orthorhombic bismuth sulfide, Zr(Bi), Wyckoff 4c, x = 0.01, y = 0.25, z = 0.17, in the chemical potential limit that most favors the defect by r²SCAN+rVV10 with HSE06 band edges (remark: further charges may be stable) → defect formation enthalpy with the Fermi energy at midgap 0.06 eV
tetragonal Bi2 Ca4 O1 in I4/mmm, V(O), under the most favorable growth conditions for the defect by r²SCAN+rVV10 with HSE06 band edges (remark: further charges may be stable) → defect formation enthalpy with the Fermi energy at midgap 0.04 eV
monoclinic Ag₂SeO₃ (silver selenite) in P2₁/c, Hᵢ, in equilibrium with the competing phases the host would decompose into by r²SCAN with HSE06 band edges (remark: further charges may be stable) → defect formation enthalpy with the Fermi energy at midgap 1.11 eV
cubic Ga1 In3 P4 in P-43m, C(P), under the most favorable growth conditions for the defect by r²SCAN with HSE06 band edges → defect formation enthalpy with the Fermi energy at midgap 2.23 eV
tetragonal Al3 As2 Cu1 Se2 in P-4m2, Al(Cu), under the most favorable growth conditions for the defect by r²SCAN with HSE06 band edges (remark: further charges may be stable) → defect formation enthalpy with the Fermi energy at midgap 1.40 eV
monoclinic Ag2 B2 S3 Se1 in C2, F(Se), under the most favorable growth conditions for the defect by r²SCAN with HSE06 band edges → defect formation enthalpy with the Fermi energy at midgap 1.05 eV
zincospiroffite (Zn₂Te₃O₈), Li(Zn), under the most favorable growth conditions for the defect by r²SCAN with HSE06 band edges (remark: further charges may be stable) → defect formation enthalpy with the Fermi energy at midgap -0.09 eV
sapphire (alumina), V(Al), under the most favorable growth conditions for the defect by r²SCAN with HSE06 band edges (remark: further charges may be stable) → defect formation enthalpy with the Fermi energy at midgap 0.91 eV
δ-GaSe in P63mc, O on Se's site, site 2b at 1/3 2/3 0.61, in the growth that favours it most by r²SCAN+rVV10 with HSE06 band edges → defect formation enthalpy with the Fermi energy at midgap 0.98 eV
tetragonal La4 O7 Se3 Si2 in I4₁/amd, F(O), Wyckoff 32i, x = 0.12, y = 0.11, z = 0.04, growth conditions giving the defect its lowest formation energy by r²SCAN with HSE06 band edges → defect formation enthalpy with the Fermi energy at midgap 1.06 eV
cubic Au3 Sb4 Y3 in I-43d, Hᵢ, under the most favorable growth conditions for the defect by r²SCAN with HSE06 band edges → defect formation enthalpy with the Fermi energy at midgap 1.30 eV
tetragonal GeS₂ (germanium disulfide) in I-42d, V(Ge), under the most favorable growth conditions for the defect by r²SCAN with HSE06 band edges (remark: further charges may be stable) → defect formation enthalpy with the Fermi energy at midgap 1.90 eV
orthorhombic Bi4 S3 Se3 in Pmc2₁, Sᵢ, under the most favorable growth conditions for the defect by r²SCAN+rVV10 with HSE06 band edges (remark: further charges may be stable) → defect formation enthalpy with the Fermi energy at midgap 1.06 eV
SrBe3O4 in P-62c, Al on Be's site, site 4f at 1/3 2/3 0.57, in the growth that favours it most by r²SCAN with HSE06 band edges → defect formation enthalpy with the Fermi energy at midgap -0.49 eV
double perovskite Ba₂TmNbO₆, Tm(Ba), under the most favorable growth conditions for the defect by r²SCAN with HSE06 band edges (remark: further charges may be stable) → defect formation enthalpy with the Fermi energy at midgap 0.37 eV
AgAlSeS in Cc, Ni on Al's site, in the growth that favours it most by r²SCAN with HSE06 band edges (remark: further charges may be stable) → defect formation enthalpy with the Fermi energy at midgap 0.82 eV
hexagonal Cu1 Dy3 Ge1 Se7 in P6₃, Sb(Ge), under the most favorable growth conditions for the defect by r²SCAN with HSE06 band edges → defect formation enthalpy with the Fermi energy at midgap 1.41 eV
wurtzite-derived Mg₂PN₃, V(N), 8b (0.14 0.2 0.55), allowed μi giving the lowest defect E_form by r²SCAN with HSE06 band edges (remark: further charges may be stable) → defect formation enthalpy with the Fermi energy at midgap 2.54 eV
tetragonal Ga1 Ir2 Nb2 Sb1 in I-42d, C(Sb), under the most favorable growth conditions for the defect by r²SCAN with HSE06 band edges → defect formation enthalpy with the Fermi energy at midgap 5.27 eV
monoclinic BS₂ (boron disulfide) in P2₁/c, O(S), 4e site at (0.24, 0.03, 0.27), most favorable growth conditions for the defect by r²SCAN+rVV10 with HSE06 band edges → defect formation enthalpy with the Fermi energy at midgap 0.50 eV
trigonal Se1 Te1 Zn2 in P3m1, Li(Zn), lattice site 1a (0 0 0), growth environment most favourable for its incorporation by r²SCAN+rVV10 with HSE06 band edges → defect formation enthalpy with the Fermi energy at midgap -0.21 eV
BaCuScTe2Se in Cmcm, substitutional dysprosium on the copper site, in the growth that favours it most by r²SCAN+rVV10 with HSE06 band edges (remark: further charges may be stable) → defect formation enthalpy with the Fermi energy at midgap 2.44 eV
orthorhombic LaAlO₃ (lanthanum aluminate) in Cmcm, V(O), 8f position, fractional coordinates 0, 0.31, 0.09, synthesis conditions most favouring the defect by r²SCAN with HSE06 band edges → defect formation enthalpy with the Fermi energy at midgap 0.22 eV
tetragonal Cu6 Nb1 Te8 V1 in P-42m, F(Te), 4n position, fractional coordinates 0.25, 0.25, 0.37, growth limit with the lowest E_form for this defect by r²SCAN+rVV10 with HSE06 band edges → defect formation enthalpy with the Fermi energy at midgap 2.27 eV